First-principles data

Crystal & Space group & Method & Remark & Result \\
\hline
ZnAl2Se3S & P1 & r²SCAN & signs depend on the cell's orientation & Pockels tensor component r13 -0.17 pm/V; Pockels tensor component r22 0.17 pm/V; Pockels tensor component r32 0.16 pm/V; Pockels tensor component r23 0.13 pm/V; Pockels tensor component r33 0.12 pm/V; Pockels tensor component r53 -0.06 pm/V \\
Ag2GaAlTe4 & I-4 & r2SCAN and r2SCAN+rVV10 & signs depend on the cell's orientation & Pockels tensor component r41 -5.80 pm/V; Pockels tensor component r63 -5.42 pm/V; Pockels tensor component r13 0.56 pm/V; Pockels tensor component r51 0.51 pm/V \\
CsCdPO4 & P21, #4 & r²SCAN & signs depend on the cell's orientation & Pockels tensor component r52 0.92 pm/V; Pockels tensor component r41 0.79 pm/V; Pockels tensor component r61 -0.63 pm/V; Pockels tensor component r22 0.48 pm/V; Pockels tensor component r43 -0.33 pm/V; Pockels tensor component r63 0.24 pm/V \\
LiIO3 & P63 & r²SCAN & signs depend on the cell's orientation & Pockels tensor component r33 7.69 pm/V; Pockels tensor component r51 5.07 pm/V; Pockels tensor component r13 4.82 pm/V; Pockels tensor component r41 -0.82 pm/V \\
Sr2ZnSnO5 & Cmc21, #36 & r²SCAN & signs depend on the cell's orientation & Pockels tensor component r23 3.40 pm/V; Pockels tensor component r33 2.31 pm/V; Pockels tensor component r13 2.07 pm/V; Pockels tensor component r42 1.04 pm/V; Pockels tensor component r51 0.01 pm/V \\
beta-CuAlCl4 & - & r2SCAN and r2SCAN+rVV10 & signs depend on the cell's orientation & Pockels tensor component r33 -0.79 pm/V; Pockels tensor component r23 0.58 pm/V; Pockels tensor component r51 0.52 pm/V; Pockels tensor component r13 0.39 pm/V; Pockels tensor component r42 0.33 pm/V \\
Ag2CuAsO4 & P1, #1 & r²SCAN & signs depend on the cell's orientation & Pockels tensor component r23 -4.56 pm/V; Pockels tensor component r61 -4.00 pm/V; Pockels tensor component r63 -3.60 pm/V; Pockels tensor component r33 -3.35 pm/V; Pockels tensor component r52 -3.34 pm/V; Pockels tensor component r21 2.55 pm/V \\
ZnInAlTeSe3 & P1, #1 & r2SCAN and r2SCAN+rVV10 & signs depend on the cell's orientation & Pockels tensor component r42 -0.70 pm/V; Pockels tensor component r22 -0.64 pm/V; Pockels tensor component r21 -0.64 pm/V; Pockels tensor component r31 -0.61 pm/V; Pockels tensor component r62 -0.59 pm/V; Pockels tensor component r51 0.59 pm/V \\